Calculated properties

DFT (r2SCAN) predicts that Ba2Si3O8 (P21/c) has a per-axis rms displacement of Ba atoms from equilibrium at 298 K of 0.095 Å, a per-axis rms displacement of Si atoms from equilibrium at 298 K of 0.081 Å and a per-axis rms displacement of O atoms from equilibrium at 298 K of 0.110 Å.
DFT (r2SCAN) predicts that Zr2Pd2In (P42/mnm) has a R at λ = 450 nm of 53 %, a R at λ = 550 nm of 56 %, a R at λ = 633 nm of 55 % and a R at λ = 650 nm of 54 %.
DFT (r2SCAN) predicts that SrB2O4 (P21/c) has a specific heat cv at 298 K of 0.563 J/(g K).
DFT (r2SCAN) gives Si0.07As0.31Sb0.28Se0.34 glass (remark: a learned potential made the glass) a static relative permittivity εr of 24.202.
DFT (r2SCAN) predicts that KTl2TaO4 (Cm) (-0.5% (001) biaxial strain) has a unit-cell edge length a of 10.48 Å, a b-axis length of 6.329 Å, a unit-cell parameter c of 5.959 Å, a crystal density of 6.817 g/cc, an average nearest-neighbour interatomic distance of 2.100 Å and a shortest bond length from K to its first coordination sphere of 2.626 Å.
DFT (r2SCAN) predicts that La2RhGe (P21/m) has an average volume per atom of 26.4 Å³/atom.
HSE06 + spin-orbit coupling gives CuHg2AlTe4 (Pmn21) an intrinsic σ/τ along the a axis at 900 K of 0.024 ×10¹⁸ per Ω m s, an intrinsic electrical conductivity in the b direction divided by the relaxation time at 600 K of 0.00091 ×10¹⁸ per Ω m s, an intrinsic electrical conductivity in the b direction divided by the relaxation time at 900 K of 0.023 ×10¹⁸ per Ω m s, a σc/τ (undoped, 600 K) of 0.0011 ×10¹⁸ per Ω m s and a σc/τ (undoped, 900 K) of 0.029 ×10¹⁸ per Ω m s.
r2SCAN+rVV10 with HSE06 band edges gives Re vacancy in TlRe3Se4Cl2 (P-1) (site 2i at 0.28 0.42 0.02, in the growth that favours it most) a formation energy at the VBM for charge state -1 of 3.77 eV, a formation energy at the VBM for charge state -2 of 5.37 eV and a formation energy at the VBM for charge state -3 of 7.49 eV.
r2SCAN+rVV10 with HSE06 band edges gives the Be (0001)–BaF2 (111) interface an n-type SBH of 3.09 eV.
hybrid DFT (HSE06) predicts that WHfSe3Te (P3m1) (on the lattice of WTiSe3Te) has a DOS within ~0.4 eV of EF of 0.305 states/eV per atom.
r2SCAN+D3(BJ) predicts that HfZrPdS6 (P1) (under biaxial strain of +2% in the (010) plane, other dimensions fixed) (remark: doubtful) has an average electron effective mass of 0.56 m_0.
hybrid DFT (HSE06) predicts that Ti2N (Pmmn) (lattice fixed to that of Mo2N) has a DOS within ~0.2 eV of EF of 0.630 states/eV per atom.
r2SCAN+rVV10 predicts that Cmce Ba2PdF6(111) on Cmcm BaPdS2(010) has a work of separation per unit area of 0.84 J/m2, a shortest film–substrate distance of 2.49 Å and an interface dipole (ID) of -1.16 eV.
hybrid DFT (HSE06) predicts that the F_S defect in RbYS2 (R-3m) has a trap level Et − Ev (+1/0) of 3.20 eV and a trap depth Ec − Et (+1/0) of 0.07 eV.
r2SCAN+rVV10 with HSE06 band edges gives R3m BaTiO3(11-20) on P21/c LaTaO4(100) a valence-band offset (BaTiO3 minus LaTaO4) of 0.07 eV and a conduction-band offset (BaTiO3 minus LaTaO4) of -1.26 eV.
DFT (r2SCAN) predicts that a Cs4(CN)Br3(11-23) slab (R3m) has an E_surf of 0.15 J/m2.
DFT (r2SCAN) predicts that Au2Ga2Se3S (C2) has an average on-site IFC (Au) of 94 N/m, an average on-site IFC (Ga) of 139 N/m, an average on-site IFC (Se) of 132 N/m and an average on-site IFC (S) of 157 N/m.
DFT (r2SCAN) predicts that Ca4GaP (P4/mmm) has a CIELAB lightness L* of 61, a CIELAB red-green coordinate a* of 2, a CIELAB b* (+ yellow, − blue) of -2 and a C* of 3.
WC gives a slab cut parallel to the (010) plane of InBi (~8 Å thick, indexed on the ordered crystal's axes) (remark: doubtful) a DOS within ~0.2 eV of EF of 0.570 states/eV per atom.
DFT (r2SCAN) gives BaSrIn2Ge2 (P-3m1) a worst-axis resistivity scaling figure of merit ρ0 × λ of 26.8 ×10⁻¹⁶ Ω m².
r2SCAN with hybrid band edges predicts that amorphous Sr0.8Nb0.2O1.3 on GaN (remark: a learned potential made the glass) has a valence band offset (barrier for holes) of 0.343 eV.
DFT (r2SCAN) gives MnCoAs2 (Pmc21) a logarithmic derivative of the magnetic moment with respect to volume of 1.53 and a hydrostatic bulk modulus of 86.8 GPa.
r2SCAN with HSE06 band edges gives the Bi_Ga defect in Bi3Ga5O12 (Ia-3d) (16a position (0, 0, 0), optimal growth conditions for forming this defect) (remark: further charges may be stable) a formation energy ΔEf with the Fermi level at the center of the bandgap of 1.24 eV.
r2SCAN+rVV10 gives LuY3S6 (P21/m) a heat of formation of -2.40 eV/atom.
r2SCAN+rVV10 gives NiCrSe4 (C2/m) an elastic modulus c46 of -11.5 GPa.
r2SCAN+rVV10 gives half-Heusler CePdBi a magnetic moment of 0.00 μB per atom.
r2SCAN+rVV10 with HSE06 band edges predicts that the GaAs (111)B [F-43m]/La2O2Se (0001) [P-3m1] interface has a valence-band offset (GaAs minus La2O2Se) of 0.852 eV and a conduction-band offset (GaAs minus La2O2Se) of -1.10 eV.
DD-r2SCANH predicts that Sc2TaNbO8 (P-1) has a calculated E_gap of 4.44 eV.
r2SCAN+rVV10 with HSE06 band edges predicts that the La (0001) [P63/mmc]/LiTaO3 (11-20) [R3c] interface (remark: this method failed a lab check: a barrier's change between two metals on one substrate) has an n-type SBH of 0.515 eV and a p-type SBH of 4.73 eV.
r2SCAN+U predicts that NiV3O8 (C2) has a highest phonon frequency ω_max of 1006 cm^-1 and a maximum ωLO(Γ) of 1000 cm^-1.
DFT (r2SCAN) predicts that Sr4Ga3Sn (Pmm2) has a total spin mag. moment incl. SO coupling of 0.52 μB per formula unit.
DFT (r2SCAN) gives ScPd2Au (P4/mmm) an orbital-resolved DOS at EF for Sc 3d (eV⁻¹ per Sc atom) of 0.11, an orbital-resolved DOS at EF for Pd 4d (eV⁻¹ per Pd atom) of 0.086 and an orbital-resolved DOS at EF for Au 5d (eV⁻¹ per Au atom) of 0.042.